Sc2HfN (Immm), +1.2% biaxial strain in the (001) plane / r²SCAN+SOC / density of states within about 0.2 eV of the Fermi energy: 0.729 states/eV per atom / mean magnitude of the group velocity on the Fermi surface: 2.722 10⁵ m/s
K2Mg3O4 (C2/c) / r²SCAN / splitting of the top two valence bands: 0.00 eV
rubidium cadmium chloride (P6_3/mmc, no. 194), +0.75% (10-10) biaxial strain / PET-OMat-S (machine-learned potential) / lowest zone-center optical phonon frequency (negative if imaginary): -29.03 cm⁻¹
PtGeSe4 (C2/m), holes / HSE06 with spin–orbit coupling / Seebeck coefficient S at T = 600 K and doping concentration 1e+18 cm⁻³: 534 μV K⁻¹ / Seebeck coefficient S at T = 600 K and doping concentration 1e+19 cm⁻³: 337 μV K⁻¹ / Seebeck coefficient S at T = 600 K and doping concentration 1e+20 cm⁻³: 156 μV K⁻¹ / Seebeck coefficient S at T = 600 K and doping concentration 1e+21 cm⁻³: 54 μV K⁻¹
BaPt2S3 (P41212), interstitial S, in the growth that favours it most / r²SCAN with HSE06 band edges (remark: further charges may be stable) / E_f(q = 0, EF = E_VBM): 1.25 eV / E_f(q = -1, EF = E_VBM): 3.56 eV / E_f(q = -2, EF = E_VBM): 5.48 eV
MgTe (11-20) grown on K2S (110) / r²SCAN+rVV10 with HSE06 band edges / valence band offset ΔEv (positive if lower in K2S): -0.05 eV / conduction band offset ΔEc (positive if lower in K2S): -0.29 eV
NaCaNpBr6 (P-31c) / r²SCAN+rVV10 / Np-site μ_spin magnitude (incl. SOC): 3.63 μ_B / net spin moment μS from a spin-orbit calculation: 3.88 μB per formula unit
Zn2GeS4 (I-42m) / GGA-PBEsol (remark: without LO-TO splitting) / top zone-centre optical mode: 384 cm⁻¹
Hf2(BO4)(PO4) (I-4m2) / r²SCAN / net spin moment: 0.00 μ_B/atom
TaNiRuIr (Pmmm, no. 47), neutral v_Ta, Ta-rich growth conditions / r²SCAN / defect formation energy without geometry optimisation: 4.78 eV / change in total magnetic moment: 0.0 μ_B
FeIr4ZnGa2 (P4/mmm, no. 123) / r²SCAN / Fe-site μ_spin magnitude (incl. SOC): 3.41 μ_B / Ir-site μ_spin magnitude (incl. SOC): 0.26 μ_B / net spin moment μS from a spin-orbit calculation: 4.42 μB per formula unit
SrCaMgP2 (Cmc2_1, no. 36), hole carriers / HSE06 with spin–orbit coupling / maximum power factor divided by relaxation time at room temperature: 4.5 ×10¹⁰ W/(m K² s) / maximum power factor divided by relaxation time at 600 K: 15 ×10¹⁰ W/(m K² s) / maximum power factor divided by relaxation time at 900 K: 28 ×10¹⁰ W/(m K² s)